Calculated properties

According to r²SCAN+rVV10, quasi-harmonic to first order, at constant pressure, with the electrons' part, if any, cubic Sc4Bi3 (I-43d) has a Cp(300 K) from r2SCAN of 175.0 J/(mol K).

At the r²SCAN, quasi-harmonic to first order, at constant pressure, with the electrons' part, if any level, monoclinic Ta6Au3N2 (C2/m) shows a Cp(300 K) from r2SCAN of 253 J/(mol K).

At the r²SCAN, quasi-harmonic to first order, at constant pressure, with the electrons' part, if any level, orthorhombic MgCoNi (Amm2) shows a Cp(300 K) from r2SCAN of 71.4 J/(mol K).

According to r²SCAN, quasi-harmonic to first order, at constant pressure, with the electrons' part, if any, orthorhombic Zr2TiO6 (Pbcn) has a Cp(300 K) from r2SCAN of 171.9 J/(mol K).

When ZnGeP2 (I-42d) is measured, the heat capacity is 78.4 J/(mol K) (single crystal). At the r²SCAN, quasi-harmonic to first order, at constant pressure, with the electrons' part, if any level, chalcopyrite zinc germanium phosphide (ZnGeP2) (I-42d) shows a Cp(300 K) from r2SCAN of 88.0 J/(mol K).

According to r²SCAN, quasi-harmonic to first order, at constant pressure, with the electrons' part, if any, tetragonal ZrTiN (I41md) has a Cp(300 K) from r2SCAN of 62.4 J/(mol K).

At the r²SCAN+rVV10, quasi-harmonic to first order, at constant pressure, with the electrons' part, if any level, cubic NiSeS (F-43m) shows a Cp(300 K) from r2SCAN of 68.4 J/(mol K).

According to r²SCAN, quasi-harmonic to first order, at constant pressure, with the electrons' part, if any, MgHf(BO3)2 (R-3) has a Cp(300 K) from r2SCAN of 157 J/(mol K).